Crystal & Functional & Remark & Result \\
\hline
PbTiO3/KTa0.75Nb0.25O3 on PbTiO3(001) & a dielectric-dependent hybrid+SOC & - & valence band offset ΔE_v (positive if lower in KTa0.75Nb0.25O3) 1.172 eV; calculated band gap of PbTiO3 2.467 eV; calculated band gap of KTa0.75Nb0.25O3 3.524 eV \\
β-Al1.25In0.25Ga0.5O3/β-(AlxGa1−x)2O3 (x = 0.125) heterostructure, coherently strained to (010)-oriented β-Ga2O3 & a dielectric-dependent hybrid+SOC & this method failed a lab check: barrier for holes & valence band offset ΔE_v (positive if lower in β-Al0.25Ga1.75O3) -0.177 eV \\
KxAg1−xSbO3 (x = 0.5)/La0.5Bi0.5Ga0.75Sc0.25O3 heterostructure, coherently strained to (001)-oriented SrTiO3 & a dielectric-dependent hybrid+SOC & - & valence band offset ΔE_v (positive if lower in La0.5Bi0.5Ga0.75Sc0.25O3) -0.292 eV; calculated band gap of K0.5Ag0.5SbO3 1.16 eV; calculated band gap of La0.5Bi0.5Ga0.75Sc0.25O3 3.94 eV \\
MgS1−xTex (x = 0.5625)/AlAs1−xSbx (x = 0.9375) heterostructure, coherently strained to (110)-oriented InAs & HSE06+SOC & - & valence band offset ΔE_v (positive if lower in AlAs0.0625Sb0.9375) -1.513 eV; calculated band gap of MgS0.4375Te0.5625 2.823 eV; calculated band gap of AlAs0.0625Sb0.9375 1.426 eV \\
β-(InxGa1−x)2O3 (x = 0.125)/β-Al0.5In0.25Ga1.25O3 heterostructure, coherently strained to (010)-oriented β-Al0.25In0.25Ga1.5O3 & a dielectric-dependent hybrid+SOC & this method failed a lab check: barrier for holes & valence band offset ΔE_v (positive if lower in β-Al0.5In0.25Ga1.25O3) -0.115 eV \\
InAs0.9375P0.0625/MgS0.375Se0.125Te0.5 on InAs(110) & HSE06+SOC & - & valence band offset ΔE_v (positive if lower in MgS0.375Se0.125Te0.5) 1.07 eV; calculated band gap of InAs0.9375P0.0625 0.335 eV; calculated band gap of MgS0.375Se0.125Te0.5 2.86 eV \\
β-AlGaO3/β-(AlxIn1−x)2O3 (x = 0.75) heterostructure, coherently strained to (010)-oriented β-Al1.5In0.5O3 & a dielectric-dependent hybrid+SOC & this method failed a lab check: barrier for holes & valence band offset ΔE_v (positive if lower in β-Al1.5In0.5O3) 0.255 eV \\
Ba0.5Pb0.5HfO3/SrHfO3 on BaSnO3(001) & a dielectric-dependent hybrid+SOC & - & valence band offset ΔE_v (positive if lower in SrHfO3) 0.815 eV; calculated band gap of Ba0.5Pb0.5HfO3 4.457 eV; calculated band gap of SrHfO3 6.383 eV \\
CdS0.5Te0.5/InAs0.6875Sb0.3125 on CdS0.5Te0.5(110) & HSE06+SOC & a layer has next to no gap & valence band offset ΔE_v (positive if lower in InAs0.6875Sb0.3125) -0.781 eV; calculated band gap of CdS0.5Te0.5 1.338 eV; calculated band gap of InAs0.6875Sb0.3125 0.016 eV \\
Mg0.375Zn0.625O/ZnO on Cd0.125Zn0.875O(10−10) & HSE06+SOC & this method failed a lab check: barrier for holes & valence band offset ΔE_v (positive if lower in ZnO) -0.317 eV \\
InxAl1−xP (x = 0.375)/Ge heterostructure, coherently strained to (110)-oriented MgS & HSE06+SOC & - & valence band offset ΔE_v (positive if lower in Ge) -1.394 eV; calculated band gap of In0.375Al0.625P 2.195 eV; calculated band gap of Ge 0.713 eV \\
In0.3125Ga0.6875As0.375P0.625/Ge1−xSnx (x = 0.125) heterostructure, coherently strained to (110)-oriented Ge & HSE06+SOC & - & valence band offset ΔE_v (positive if lower in Ge0.875Sn0.125) -1.05 eV; calculated band gap of In0.3125Ga0.6875As0.375P0.625 1.60 eV; calculated band gap of Ge0.875Sn0.125 0.266 eV \\
LaGaO3/CaHfO3 heterostructure, coherently strained to (001)-oriented CaSnO3 & a dielectric-dependent hybrid+SOC & - & valence band offset ΔE_v (positive if lower in CaHfO3) 0.359 eV; calculated band gap of LaGaO3 5.580 eV; calculated band gap of CaHfO3 6.714 eV \\
KxNa1−xTaO3 (x = 0.5)/LaGaxSc1−xO3 (x = 0.5) heterostructure, coherently strained to (001)-oriented K0.5Na0.5TaO3 & a dielectric-dependent hybrid+SOC & - & valence band offset ΔE_v (positive if lower in LaGa0.5Sc0.5O3) -0.192 eV; calculated band gap of K0.5Na0.5TaO3 3.946 eV; calculated band gap of LaGa0.5Sc0.5O3 6.643 eV \\
In0.4375Al0.375Ga0.1875P/GaAs heterostructure, coherently strained to (001)-oriented GaAs & HSE06+SOC & - & valence band offset ΔE_v (positive if lower in GaAs) -0.702 eV; calculated band gap of In0.4375Al0.375Ga0.1875P 2.152 eV; calculated band gap of GaAs 1.304 eV \\
Ge/InxGa1−xP (x = 0.5) heterostructure, coherently strained to (110)-oriented Ge & HSE06+SOC & - & valence band offset ΔE_v (positive if lower in In0.5Ga0.5P) 1.000 eV; calculated band gap of Ge 0.716 eV; calculated band gap of In0.5Ga0.5P 1.944 eV \\